DFT results

When AgAuSn [#166] is calculated with DFT (r2SCAN), the reflectance (450 nm) is 55 %, the reflectance (550 nm) is 55 %, the reflectance (633 nm) is 62 % and the reflectance (650 nm) is 63 %.

We ran DFT (r2SCAN) on Rh2Al8Si [#12] and found that its reflectance (450 nm) is 63 %, its reflectance (550 nm) is 59 %, its reflectance (633 nm) is 59 % and its reflectance (650 nm) is 58 %.

We ran DFT (r2SCAN) on PdAg4Au2 [#65] and found that its reflectance (450 nm) is 49 %, its reflectance (550 nm) is 58 %, its reflectance (633 nm) is 68 % and its reflectance (650 nm) is 69 %.

We ran DFT (r2SCAN) on BaIr2Ga9 [P6/mmm] and found that its reflectance (450 nm) is 58 %, its reflectance (550 nm) is 59 %, its reflectance (633 nm) is 61 % and its reflectance (650 nm) is 61 %.

We ran DFT (r2SCAN) on C15 TaCo2 [#227] and found that its reflectance (450 nm) is 57 %, its reflectance (550 nm) is 60 %, its reflectance (633 nm) is 61 % and its reflectance (650 nm) is 61 %.

When NaCd4As3 [#166] is calculated with DFT (r2SCAN), the reflectance (450 nm) is 43 %, the reflectance (550 nm) is 35 %, the reflectance (633 nm) is 40 % and the reflectance (650 nm) is 41 %.

When Ir2PdZn9 [#123] is calculated with DFT (r2SCAN), the reflectance (450 nm) is 40 %, the reflectance (550 nm) is 54 %, the reflectance (633 nm) is 71 % and the reflectance (650 nm) is 73 %.

We ran r2SCAN+rVV10 on CaAgBi [P63/mmc] and found that its reflectance (450 nm) is 60 %, its reflectance (550 nm) is 59 %, its reflectance (633 nm) is 54 % and its reflectance (650 nm) is 52 %.

When LaNi3Pt2 [#65] is calculated with DFT (r2SCAN), the reflectance (450 nm) is 57 %, the reflectance (550 nm) is 59 %, the reflectance (633 nm) is 62 % and the reflectance (650 nm) is 62 %.

We ran DFT (r2SCAN) on La3NiPd [#11] and found that its reflectance (450 nm) is 52 %, its reflectance (550 nm) is 59 %, its reflectance (633 nm) is 63 % and its reflectance (650 nm) is 63 %.

When BaAu7Ge2 [#65] is calculated with DFT (r2SCAN), the reflectance (450 nm) is 48 %, the reflectance (550 nm) is 43 %, the reflectance (633 nm) is 48 % and the reflectance (650 nm) is 50 %.

We ran DFT (r2SCAN) on Mg5CuAg4 [#123] and found that its reflectance (450 nm) is 82 %, its reflectance (550 nm) is 79 %, its reflectance (633 nm) is 68 % and its reflectance (650 nm) is 67 %.

We ran DFT (r2SCAN) on Mg8Cu [I4/mmm] and found that its reflectance (450 nm) is 89 %, its reflectance (550 nm) is 89 %, its reflectance (633 nm) is 88 % and its reflectance (650 nm) is 88 %.

When Ti5RhGa6 [#71] is calculated with DFT (r2SCAN), the reflectance (450 nm) is 46 %, the reflectance (550 nm) is 51 %, the reflectance (633 nm) is 55 % and the reflectance (650 nm) is 55 %.

When Nb6GaC4 [#63] is calculated with DFT (r2SCAN), the reflectance (450 nm) is 48 %, the reflectance (550 nm) is 52 %, the reflectance (633 nm) is 52 % and the reflectance (650 nm) is 52 %.

We ran DFT (r2SCAN) on Y4C2SbS [P-6m2] and found that its reflectance (450 nm) is 35 %, its reflectance (550 nm) is 39 %, its reflectance (633 nm) is 38 % and its reflectance (650 nm) is 38 %.